Computed values

Task: estimate the r²SCAN+U result for CsMnPO4 [Pna21].
Answer: n(Cs 5p) per atom summed over filled states 6.0, band center ε_5p − E_VBM of occupied Cs states -7.12 eV, n(Mn 3d) per atom summed over filled states 5.2, band center ε_3d − E_VBM of occupied Mn states -1.77 eV, n(P 3p) per atom summed over filled states 1.1 and band center ε_3p − E_VBM of occupied P states -5.54 eV

Q: What does r²SCAN+rVV10 give for FrYTe2 [R-3m]?
A: The n(Y 4d) per atom summed over filled states is 1.8, the n(Te 5s) per atom summed over filled states is 1.8, the band center ε_5s − E_VBM of occupied Te states is -10.16 eV, the n(Te 5p) per atom summed over filled states is 4.9 and the band center ε_5p − E_VBM of occupied Te states is -1.61 eV.

Q: What does r²SCAN+U give for BaV3(BO3)4 [P1]?
A: The n(O 2p) per atom summed over filled states is 5.0 and the band center ε_2p − E_VBM of occupied O states is -4.63 eV.

Q: What does r2SCAN give for MnCoRuGa [F-43m]?
A: The n(Ga 4s) per atom summed over filled states is 1.2, the barycentre of the filled part of the Ga 4s band referenced to the Fermi energy is -7.35 eV, the n(Ga 4p) per atom summed over filled states is 2.5 and the barycentre of the filled part of the Ga 4p band referenced to the Fermi energy is -3.66 eV.

Task: estimate the r²SCAN+rVV10 result for C11H17N5O5 [C2].
Answer: n(N 2p) per atom summed over filled states 3.6 and band center ε_2p − E_VBM of occupied N states -4.55 eV

Task: estimate the r2SCAN result for Y5Ag2In [I4/mcm].
Answer: n(Y 4d) per atom summed over filled states 2.0, barycentre of the filled part of the Y 4d band referenced to the Fermi energy -1.33 eV, n(Ag 4d) per atom summed over filled states 9.7, barycentre of the filled part of the Ag 4d band referenced to the Fermi energy -5.37 eV, n(In 5s) per atom summed over filled states 1.2 and barycentre of the filled part of the In 5s band referenced to the Fermi energy -5.60 eV

Q: What does r2SCAN give for ScMg2Pd2Ga [Pmc21]?
A: The n(Sc 3d) per atom summed over filled states is 1.8, the barycentre of the filled part of the Sc 3d band referenced to the Fermi energy is -2.23 eV, the n(Pd 4d) per atom summed over filled states is 9.4, the barycentre of the filled part of the Pd 4d band referenced to the Fermi energy is -3.66 eV, the n(Ga 4s) per atom summed over filled states is 1.4 and the barycentre of the filled part of the Ga 4s band referenced to the Fermi energy is -6.69 eV.

Task: estimate the r2SCAN result for PtGaSi [F-43m].
Answer: n(Si 3p) per atom summed over filled states 2.6 and barycentre of the filled part of the Si 3p band referenced to the Fermi energy -4.14 eV

Q: What does r2SCAN give for NiRh5S8 [F-43m]?
A: The n(Ni 3d) per atom summed over filled states is 8.7, the barycentre of the filled part of the Ni 3d band referenced to the Fermi energy is -1.85 eV, the n(Rh 4d) per atom summed over filled states is 7.9, the barycentre of the filled part of the Rh 4d band referenced to the Fermi energy is -3.06 eV, the n(S 3p) per atom summed over filled states is 4.4 and the barycentre of the filled part of the S 3p band referenced to the Fermi energy is -4.55 eV.

Q: What does r2SCAN give for WAl4 [Cm]?
A: The n(W 5d) per atom summed over filled states is 5.5, the barycentre of the filled part of the W 5d band referenced to the Fermi energy is -2.09 eV, the n(Al 3p) per atom summed over filled states is 2.1 and the barycentre of the filled part of the Al 3p band referenced to the Fermi energy is -3.85 eV.

Q: What does r²SCAN+U give for K2CaPu3O12 [P-1]?
A: The n(K 3p) per atom summed over filled states is 6.0, the band center ε_3p − E_VBM of occupied K states is -11.66 eV, the n(Pu 6d) per atom summed over filled states is 1.6, the band center ε_6d − E_VBM of occupied Pu states is -3.46 eV, the n(Pu 5f) per atom summed over filled states is 4.8 and the band center ε_5f − E_VBM of occupied Pu states is -1.89 eV.

Q: What does r2SCAN give for ZrMn4P2 [P42/mnm]?
A: The n(Zr 4d) per atom summed over filled states is 3.3, the barycentre of the filled part of the Zr 4d band referenced to the Fermi energy is -2.96 eV, the n(Mn 3d) per atom summed over filled states is 5.8, the barycentre of the filled part of the Mn 3d band referenced to the Fermi energy is -2.64 eV, the n(P 3p) per atom summed over filled states is 3.9 and the barycentre of the filled part of the P 3p band referenced to the Fermi energy is -5.27 eV.

Q: What does r2SCAN give for Ag3RhBr2F6 [C2/m]?
A: The n(F 2p) per atom summed over filled states is 5.6 and the barycentre of the filled part of the F 2p band referenced to the Fermi energy is -4.15 eV.

Task: estimate the r²SCAN+rVV10 result for La7Bi2SbN2 [I4/mmm].
Answer: n(La 5d) per atom summed over filled states 2.0, barycentre of the filled part of the La 5d band referenced to the Fermi energy -2.20 eV, n(La 4f) per atom summed over filled states 0.2, barycentre of the filled part of the La 4f band referenced to the Fermi energy -2.01 eV, n(Bi 6s) per atom summed over filled states 1.6 and barycentre of the filled part of the Bi 6s band referenced to the Fermi energy -11.01 eV

Q: What does r2SCAN give for Sr2Mg4Ag3Zn [P-4m2]?
A: The n(Ag 4d) per atom summed over filled states is 9.9, the barycentre of the filled part of the Ag 4d band referenced to the Fermi energy is -5.22 eV, the n(Zn 3d) per atom summed over filled states is 10 and the barycentre of the filled part of the Zn 3d band referenced to the Fermi energy is -7.42 eV.

Task: estimate the r2SCAN result for Sr3Ce2UN6 [C2/m].
Answer: n(Ce 5d) per atom summed over filled states 1.6, barycentre of the filled part of the Ce 5d band referenced to the Fermi energy -3.03 eV, n(Ce 4f) per atom summed over filled states 1.0, barycentre of the filled part of the Ce 4f band referenced to the Fermi energy -1.19 eV, n(U 6d) per atom summed over filled states 1.9 and barycentre of the filled part of the U 6d band referenced to the Fermi energy -3.38 eV